DFT results

NbSbO5 [Cc] by r2SCAN => volume of the conventional unit cell (28 atoms) 411.3 Å³, volume per atom 14.69 Å³
rhombohedral yttrium scandium selenide Y2Sc3Se5 [R-3m] by r2SCAN => volume of the conventional unit cell (hexagonal axes, Z = 3) 654.9 Å³
rhombohedral Al3 As1 In2 P4 [R3m] by MACE-MPA-0 (machine-learned potential) => volume of the conventional unit cell (hexagonal axes) 703.3 Å³, number of formula units Z 3
orthorhombic chromium iridium telluride CrIrTe [Cmcm] by rVV10 => volume of the conventional unit cell 249.9 Å³, number of formula units Z 4
3R-WSe2 [R3m] by GFN1-xTB (tight binding) (remark: doubtful: it relaxed to a cell whose proportions differ from the given one's by over 8%) => volume of the conventional unit cell (hexagonal axes, 9 atoms) 168.7 Å³
monoclinic intermetallic Ni2GaSn [P21] by r2SCAN+rVV10 => volume of the conventional unit cell 111.4 Å³, number of atoms in the cell 8
trigonal rhodium iridium silicide RhIr2Si2 [P-3m1] by r2SCAN => volume of the conventional unit cell (Z = 1) 69.90 Å³, volume per atom 13.98 Å³
cubic nickel iron antimonide NiFeSb [F-43m] by PBEsol (remark: not the ground state) => volume of the conventional unit cell (Z = 4) 191.3 Å³
HfMoN [P4/nmm] by MACE-MPA-0 (machine-learned potential) => volume of the conventional unit cell (Z = 2) 79.31 Å³, volume per atom 13.22 Å³
tetragonal intermetallic AgCu2 [I4/mmm] by PBEsol => volume of the conventional unit cell (Z = 2) 78.98 Å³
orthorhombic In2 O9 Te3 [Pnma] by r2SCAN => volume of the conventional unit cell (Z = 4) 819.3 Å³, volume per atom 14.63 Å³
tetragonal N1 O1 Ti4 [I41md] by r2SCAN => volume of the conventional unit cell 293.5 Å³, number of atoms in the cell 24
BaSrZr2O6 [P4/mmm] by LDA => volume of the conventional unit cell 141.1 Å³, number of atoms in the cell 10, volume per atom 14.11 Å³
PbI4 [I-42m] by r2SCAN+D3(BJ) => volume of the conventional unit cell 458.5 Å³, number of atoms in the cell 10
tetragonal calcium trisulfide [P-421m] by LDA => volume of the conventional unit cell 148.9 Å³, number of formula units Z 2
orthorhombic WSnO4 by PBEsol => volume of the conventional unit cell (24 atoms) 326.6 Å³
monoclinic Al2 Ge1 O5 [C2/c] by HSE06 => volume of the conventional unit cell 287.4 Å³, number of formula units Z 4
rhombohedral nickel orthotellurate [R3] by PBE => volume of the conventional unit cell (hexagonal axes, 30 atoms) 320.1 Å³, volume per atom 10.67 Å³
ZrGeO4 [I-4m2] by PBEsol => volume of the conventional unit cell (Z = 2) 149.0 Å³
BaAu2GaGe [F222] by r2SCAN => volume of the conventional unit cell (Z = 4) 463.4 Å³
hexagonal Al1 B1 O4 Sr1 [P-6] by r2SCAN => volume of the conventional unit cell 79.38 Å³, number of atoms in the cell 7
hexagonal cesium arsenide [P63cm] by B3LYP => volume of the conventional unit cell 1278 Å³, number of formula units Z 6
cubic thallium tantalum selenide [I-43m] by r2SCAN+rVV10 => volume of the conventional unit cell 488.0 Å³, number of formula units Z 2
tetragonal F1 Sb1 Yb1 Zn1 [P4/nmm] by SevenNet-0 (machine-learned potential) (remark: doubtful: it relaxed to a cell whose proportions differ from the given one's by over 8%) => volume of the conventional unit cell (8 atoms) 160.4 Å³, volume per atom 20.05 Å³
trigonal Cl4 I3 Nb3 Se1 [P3m1] by r2SCAN+rVV10 => volume of the conventional unit cell (Z = 1) 293.0 Å³
trigonal iron(II) bromide [P-3m1] by BEEF-vdW => volume of the conventional unit cell 82.05 Å³, number of formula units Z 1
rhombohedral lanthanum zirconium oxide La6ZrO12 [R-3] by r2SCAN => volume of the conventional unit cell (hexagonal axes, Z = 3) 932.5 Å³
Cs16Li16Co7O28(BO3)F [P1] by r2SCAN+U => volume of the conventional unit cell 1192 Å³, number of formula units Z 1
tetragonal rubidium neptunium fluoride Rb2NpF8 [I4/mmm] by r2SCAN => volume of the conventional unit cell (Z = 2) 482.9 Å³
monoclinic Cu1 Ga2 Li1 S1 Se3 [Cm] by HSE06 => volume of the conventional unit cell 346.5 Å³, number of formula units Z 2, volume per atom 21.66 Å³
orthorhombic Bi1 O2 Sb3 Sr8 [Amm2] by MACE-MPA-0 (machine-learned potential) => volume of the conventional unit cell 875.0 Å³, number of atoms in the cell 28
HgZn3Te4 [I-42m] by r2SCAN+rVV10 => volume of the conventional unit cell 474.6 Å³, number of atoms in the cell 16, volume per atom 29.66 Å³